First-principles data

r2SCAN+rVV10 gives PbCdIn2I6 in R3 an E above hull of 76 meV atom⁻¹, a cohesive energy Ec of 2.41 eV atom⁻¹, a ρ of 5.21 g/cm³ and an E_form (SOC) of -0.529 eV atom⁻¹.